revTPSS run on CuSiV₂ (P4/mmm) finished: unit cell volume = 49.09 Å³, number of atoms in the cell = 4
PET-OMAD-S (machine-learned potential) run on LaP₄Y₃ (Pm-3m) finished: cell volume V = 187.3 Å³, number of atoms in the cell = 8
r²SCAN run on Ag3Sn (R-3m) finished: unit cell volume (hexagonal axes, Z = 3) = 225.9 Å³
PBE run on AlGaN₂ (R-3m) finished: unit cell volume (hexagonal axes) = 108.9 Å³, number of formula units Z = 3
r2SCAN+rVV10 run on CdMg₄Te₅ (I-4) finished: unit cell volume (20 atoms) = 672.2 Å³, volume per atom = 33.61 Å³
GFN1-xTB (tight binding) run on Ge finished: cell volume V = 195.0 Å³, number of atoms in the cell = 8
r2SCAN+rVV10 run on Co5SiP2 (P3) finished: volume of the unit cell = 785.5 Å³, number of atoms in the cell = 72
PET-OMat-S (machine-learned potential) run on AsBiSr (Cmcm) finished: cell volume V (Z = 4) = 367.5 Å³
r²SCAN run on CCuTa₄ (C2/m) finished: unit cell volume (Z = 16) = 1441 Å³, volume per atom = 15.01 Å³
r²SCAN run on Fe₂NpSi₂ (I4/mmm) finished: cell volume V = 157.1 Å³, number of formula units Z = 2, volume per atom = 15.71 Å³
PBEsol run on Pd₄Pt₄Rh (Cm) finished: conventional cell volume = 263.2 Å³, number of atoms in the cell = 18, volume per atom = 14.62 Å³
MACE-MPA-0+D3(BJ) (machine-learned potential) run on In4AlSb5 (Cm) finished: unit cell volume = 668.5 Å³, number of atoms in the cell = 20
r²SCAN run on Mn₂NbO₆ (P4₂/mnm) finished: cell volume V (18 atoms) = 185.4 Å³
r²SCAN run on Co₆Ge₂Si (P-62m) finished: unit cell volume = 101.9 Å³, number of atoms in the cell = 9
r2SCAN+rVV10 run on MnSSe (F-43m) finished: conventional cell volume = 937.0 Å³, number of atoms in the cell = 48, volume per atom = 19.52 Å³
PBEsol run on Ba₂CsKSb₂ (P-6m2) finished: volume of the unit cell = 465.0 Å³, number of formula units Z = 2
PET-OMat-S (machine-learned potential) run on AlI₄LiNa₂ (I4/mmm) finished: unit cell volume = 537.1 Å³, number of formula units Z = 2
MACE-MPA-0 (machine-learned potential) run on Ga2AlBAs4 (Pm) finished: volume of the unit cell = 169.8 Å³, number of formula units Z = 1
r²SCAN run on AlCNbSi (R3m) finished: unit cell volume (hexagonal axes) = 158.9 Å³, number of formula units Z = 3
HISS run on HfMgP₂ (R-3m) finished: unit cell volume (hexagonal axes, Z = 3) = 224.2 Å³
PBEsol run on Ca₃OSi (Imma) finished: unit cell volume (Z = 4) = 404.6 Å³, volume per atom = 20.23 Å³
PBEsol run on Pb2Ti4O9F2 (C2/m) finished: unit cell volume (34 atoms) = 419.5 Å³
r²SCAN run on AgBaLaS₃ (Cmcm) finished: unit cell volume (Z = 4) = 634.3 Å³
HSE06 run on As₂Ba₃Hf₃P₄ (P-1) finished: volume of the unit cell = 302.0 Å³, number of atoms in the cell = 12
r2SCAN+rVV10 run on C₃₂H₂₄N₂O₁₄Rh₂ (P-1) finished: unit cell volume (74 atoms) = 791.8 Å³
PET-OMat-S (machine-learned potential) run on C₄TaTi₅ (P3m1) finished: unit-cell volume (10 atoms) = 125.4 Å³
r²SCAN run on AlHfMg (P-6) finished: conventional cell volume = 1551 Å³, number of atoms in the cell = 78
PBE run on BiInO₂ (P4mm) finished: cell volume (Z = 1) = 77.12 Å³, volume per atom = 19.28 Å³
HSE06 run on LaLu₃O₆ (Cm) finished: volume of the conventional unit cell = 277.7 Å³, number of atoms in the cell = 20
SevenNet-0+D3(BJ) (machine-learned potential) run on α-CO (P213) finished: unit cell volume (8 atoms) = 190.5 Å³
MACE-MPA-0 (machine-learned potential) run on spinel AlCo₂O₄ finished: conventional cell volume = 567.6 Å³, number of atoms in the cell = 56
PET-OMat-S (machine-learned potential) run on MnTi₂Zr (P4/mmm) finished: cell volume V = 66.63 Å³, number of atoms in the cell = 4, volume per atom = 16.66 Å³